Calculated properties

According to DFT (r2SCAN), a neutral tantalum-on-aluminum antisite (Ta(Al)) (next to 8 Ru) in Ta₂Ru₃IrAl₂ (space group P4mm, #99) (32-atom cell, from the pure elements) has a formation energy of 1.35 eV.
According to r²SCAN+SOC, a neutral palladium vacancy (V(Pd)) in Pt₂PdAl (space group P4/mbm, #127) (32-atom cell, from the pure elements) (remark: doubtful: it includes the strain energy of another functional's geometry) has a formation energy of 1.42 eV.
At the PET-OMat-S (machine-learned potential) level, a neutral nitrogen vacancy (V(N)) (next to 6 Nb) in ordered Ta₀.₆Nb₀.₄N (space group P6̄m2, #187) (40-atom cell, from the pure elements) shows a formation energy of 3.48 eV.
At the hybrid DFT (HSE06) level, a neutral Al interstitial in InGa5Al2N8 (space group P-4m2) (32-atom cell, from the pure elements) (remark: doubtful: it includes the strain energy of another functional's geometry) shows a formation energy of 6.33 eV.
At the DFT (r2SCAN) level, a neutral Cu vacancy (6-fold site) in Hf3Cu6Ga5 (space group C2/m) (28-atom cell, from the pure elements) shows a formation energy of 0.91 eV.
According to rVV10, a neutral sulfur vacancy (V(S)) (site 4 of 4) in CaGe₃S₄ (space group Pm, #6) (32-atom cell, from the pure elements) has a formation energy of 2.50 eV.
At the rSCAN level, a neutral Mg-on-Sr antisite (site 1 of 2) in Sr3Mg3Ga8 (space group C2/m) (28-atom cell, from the pure elements) (remark: doubtful: it includes the strain energy of another functional's geometry) shows a formation energy of 2.04 eV.
At the hybrid DFT (HSE06) level, a neutral aluminum vacancy (V(Al)) (next to 1 As and 3 P) in In₄Al₃P₂As₅ (space group Cm, #8) (56-atom cell, from the pure elements) (remark: doubtful: it includes the strain energy of another functional's geometry) shows a formation energy of 4.17 eV.
At the optB88-vdW level, a neutral cadmium vacancy (V(Cd)) in ordered Mg₀.₅Cd₀.₅S₀.₅Te₀.₅ (space group Pmm2, #25) (32-atom cell, from the pure elements) (remark: doubtful: it includes the strain energy of another functional's geometry) shows a formation energy of 2.58 eV.
According to DFT (r2SCAN), a neutral arsenic-on-titanium antisite (As(Ti)) in a sheet of Ti₂SiAsTe₂ (24-atom cell, from the pure elements) has a formation energy of 3.80 eV.
At the r²SCAN+rVV10 level, a neutral hydrogen interstitial (Hᵢ) in Ta₂VO₆ (space group P3̄1m, #162) (27-atom cell, from the pure elements) (remark: doubtful: it includes the strain energy of another functional's geometry) shows a formation energy of 0.84 eV.
At the hybrid DFT (HSE06) level, a neutral neon interstitial (Neᵢ) in PtSe (space group P4₂/m, #84) (32-atom cell, Se-rich) (remark: doubtful: it includes the strain energy of another functional's geometry) shows a formation energy of 3.14 eV.
According to WC, a neutral chlorine self-interstitial (Clᵢ) in RbCrCl₃ (space group P1̄, #2) (30-atom cell, from the pure elements) (remark: not the ground state; doubtful: it includes the strain energy of another functional's geometry) has a formation energy of -1.35 eV.
At the MS-B86bl level, a neutral sulfur-on-selenium antisite (S(Se)) (site 2 of 2) in ordered ZnS₀.₅Se₀.₃₇₅Te₀.₁₂₅ (space group Pmm2, #25) (32-atom cell, from the pure elements) (remark: doubtful: it includes the strain energy of another functional's geometry) shows a formation energy of -0.19 eV.
At the DFT (r2SCAN) level, a neutral aluminum vacancy (V(Al)) in CaAl₂S₄ (space group Fddd, #70) (site 32h at 0.08 0.3 0.25, Al-rich) shows a formation energy of 6.13 eV.
According to vdW-DF-C09, a neutral copper-on-nickel antisite (Cu(Ni)) in NiCuAl₃ (space group P3m1, #156) (30-atom cell, from the pure elements) (remark: doubtful: it includes the strain energy of another functional's geometry) has a formation energy of 1.28 eV.
According to r²SCAN+D3(BJ)+SOC, a neutral selenium-on-tellurium antisite (Se(Te)) (next to 3 Pt) in ZrPt₂Se₄Te₂ (space group P3m1, #156) (36-atom cell, from the pure elements) (remark: doubtful: it includes the strain energy of another functional's geometry) has a formation energy of -0.12 eV.
According to LAK, a neutral titanium vacancy (V(Ti)) in MnB₂TiO₆ (space group R3̄, #148) (40-atom cell, from the pure elements) (remark: doubtful: it includes the strain energy of another functional's geometry) has a formation energy of 10.33 eV.
According to DFT (r2SCAN), a neutral oxygen vacancy (V(O)) in Y₅Ru₂O₁₂ (space group C2/m, #12) (site 4i at -0.0 0 0.31, O-rich) has a formation energy of 3.68 eV.
According to r²SCAN+D4, a neutral nitrogen vacancy (V(N)) (site 3 of 4) in ordered In₀.₇₅Al₀.₂₅N (space group Pmn2₁, #31) (32-atom cell, from the pure elements) has a formation energy of 1.93 eV.
At the BEEF-vdW level, a neutral krypton interstitial (Krᵢ) in Sc₆In₂N (space group Fm3̄m, #225) (36-atom cell, from the pure elements) (remark: doubtful: it includes the strain energy of another functional's geometry) shows a formation energy of 6.53 eV.
At the DFT (LDA) level, a neutral niobium-on-ruthenium antisite (Nb(Ru)) in NbRu₂Fe (space group Fm3̄m, #225) (32-atom cell, from the pure elements) (remark: doubtful: it includes the strain energy of another functional's geometry) shows a formation energy of 0.15 eV.
At the DFT (r2SCAN) level, a neutral copper vacancy (V(Cu)) in CaCu5-type SrCu₅ (site 2c at 1/3 2/3 0, Cu-rich) shows a formation energy of 0.69 eV.
According to DFT (r2SCAN), a neutral zinc vacancy (V(Zn)) in orthorhombic BaZn₂As₂ (site 4c at 0.1 0.25 0.05, Zn-rich) has a formation energy of 1.16 eV.
At the MS1 level, a neutral cadmium-on-iodine antisite (Cd(I)) (3-fold site) in CdSb₆S₈I₄ (space group P1̄, #2) (38-atom cell, from the pure elements) (remark: doubtful: it includes the strain energy of another functional's geometry) shows a formation energy of 2.12 eV.
At the hybrid DFT (HSE06) level, a neutral Al-on-Ca antisite (18-fold site) in Ca2Al3Si4 (space group P21) (36-atom cell, from the pure elements) (remark: doubtful: it includes the strain energy of another functional's geometry) shows a formation energy of 1.95 eV.
At the DFT (r2SCAN) level, a neutral copper vacancy (V(Cu)) (site 3 of 3) in CaCu₁₂ (space group C2/m, #12) (26-atom cell, Ca-rich) shows a formation energy of 1.00 eV.
At the DFT-PBEsol level, a neutral sulfur self-interstitial (Sᵢ) in ordered CdS₀.₂₅Se₀.₇₅ (space group Amm2, #38) (32-atom cell, from the pure elements) shows a formation energy of 1.20 eV.
At the DFT-PBEsol level, a neutral vanadium vacancy (Vac(V)) (site 1 of 2) in TaNb₃V₂C₃ (space group P3m1, #156) (36-atom cell, from the pure elements) shows a formation energy of 4.48 eV.
According to r²SCAN+U, a neutral oxygen vacancy (V(O)) in La₂NiTiO₆ (space group P2₁/c, #14) (site 4e at 0.25 0.72 0.46, O-rich) has a formation energy of 6.00 eV.
At the DFT (r2SCAN) level, a neutral indium vacancy (V(In)) (7-fold site) in Ni₃In₇ (space group Im3̄m, #229) (40-atom cell, Ni-rich) shows a formation energy of 0.89 eV.
According to MACE-MPA-0+D3(BJ) (machine-learned potential), a neutral bismuth vacancy (V(Bi)) (12-fold site) in Ba₅Bi₂O₂ (space group P4/mmm, #123) (36-atom cell, from the pure elements) has a formation energy of 3.14 eV.